Simulation summary

1. KAu2Tl (Pmma): r²SCAN volume of the conventional unit cell (8 atoms) 212.8 Å³
2. Ti4VZn5 (Pmmm): r²SCAN cell volume (10 atoms) 150.4 Å³
3. Mn4Ni9Al3B2 (R-3m): r²SCAN unit cell volume (hexagonal axes) 613.4 Å³, number of atoms in the cell 54, volume per atom 11.36 Å³
4. CsNdTe4 (P4/nbm): r2SCAN+rVV10 volume of the unit cell 457.9 Å³, number of atoms in the cell 12
5. MgMn2GeN (P4/mmm): r²SCAN cell volume (5 atoms) 68.80 Å³
6. Cs (P6_3/mmc): GGA-PBE volume of the conventional unit cell (2 atoms) 234.3 Å³, volume per atom 117.2 Å³
7. CuPbAlAs2 (Pmmm): LDA (remark: doubtful) unit-cell volume 123.8 Å³, number of formula units Z 1, volume per atom 24.77 Å³
8. Ga3BNP3 (Amm2): GGA-PBEsol unit cell volume (16 atoms) 248.3 Å³
9. monoclinic CuF2: HSE06+D3 volume of the conventional unit cell (Z = 2) 68.82 Å³, volume per atom 11.47 Å³
10. BiRhI6 (C2): r2SCAN+D3(BJ) volume of the unit cell 621.1 Å³, number of formula units Z 2
11. Bi24RhSb7Se48 (Cm): r2SCAN+rVV10 conventional cell volume 4658 Å³, number of formula units Z 2, volume per atom 29.11 Å³
12. LuHBr2 (P6_3/mmc): rVV10 cell volume 170.8 Å³, number of formula units Z 2